| compound | space group | functional | result |
|---|---|---|---|
| C14H14MnN2O5S2 | C2/c, monoclinic | r2SCAN+rVV10 | stiffness coefficient c46 -1.6 GPa |
| Au3In2Bi2 | C2/m | r2SCAN+rVV10 | stiffness coefficient c11 59.8 GPa; stiffness coefficient c12 43.5 GPa; stiffness coefficient c13 53.9 GPa; stiffness coefficient c22 74.5 GPa; stiffness coefficient c23 62.0 GPa; stiffness coefficient c33 87.5 GPa |
| As2NNi2Sr2 | C2/m, monoclinic | r2SCAN | stiffness coefficient c44 36.9 GPa; stiffness coefficient c55 35.8 GPa; stiffness coefficient c66 34.6 GPa; stiffness coefficient c15 -4.9 GPa; stiffness coefficient c25 13.6 GPa; stiffness coefficient c35 -11.2 GPa |
| La4As3F | Cmmm | r2SCAN+rVV10 | stiffness coefficient c11 105 GPa; stiffness coefficient c12 23.5 GPa; stiffness coefficient c13 55.2 GPa; stiffness coefficient c22 150 GPa; stiffness coefficient c23 29.4 GPa; stiffness coefficient c33 115 GPa |
| O9P3Sc | Cc, monoclinic | r2SCAN | stiffness coefficient c46 5.0 GPa |
| B4Ir4Sm | P42/n, tetragonal | r2SCAN | stiffness coefficient c16 33.0 GPa |
| Ir2O7Sr3 | P2/c, monoclinic | r2SCAN | stiffness coefficient c46 -18.0 GPa |
| Mg2O6ScTa | R3, rhombohedral | r2SCAN | stiffness coefficient c15 -6.9 GPa |
| Ag2BaMg4 | R-3m, rhombohedral | r2SCAN | stiffness coefficient c11 73.7 GPa; stiffness coefficient c12 30.7 GPa; stiffness coefficient c13 15.4 GPa; stiffness coefficient c33 59.8 GPa; stiffness coefficient c44 9.3 GPa; stiffness coefficient c14 3.7 GPa |
| Lu2O3 | Ia-3 | r2SCAN | stiffness coefficient c11 248 GPa; stiffness coefficient c12 121 GPa; stiffness coefficient c44 83.4 GPa |
| Ca2Cl2HgO2 | C2/m, monoclinic | r2SCAN | stiffness coefficient c46 -4.7 GPa |
| Al3CrO6 | R3, rhombohedral | r2SCAN+U | stiffness coefficient c15 21.8 GPa |
| grattarolaite (Fe3O7P) | - | r2SCAN+U and HSE06 | stiffness coefficient c11 205 GPa; stiffness coefficient c12 110 GPa; stiffness coefficient c13 131 GPa; stiffness coefficient c33 266 GPa; stiffness coefficient c44 63.8 GPa; stiffness coefficient c14 -10.4 GPa |
| C16H12CdN6O4 | C2/c, monoclinic | r2SCAN+rVV10 | stiffness coefficient c11 36.4 GPa; stiffness coefficient c12 20.6 GPa; stiffness coefficient c13 26.0 GPa; stiffness coefficient c22 18.4 GPa; stiffness coefficient c23 9.4 GPa; stiffness coefficient c33 50.5 GPa |
| Ba2CuF7 | C2/c | r2SCAN | stiffness coefficient c46 0.3 GPa |
| Fe5NiPt4 | Pmmm | r2SCAN | stiffness coefficient c44 99.5 GPa; stiffness coefficient c55 41.8 GPa; stiffness coefficient c66 101 GPa |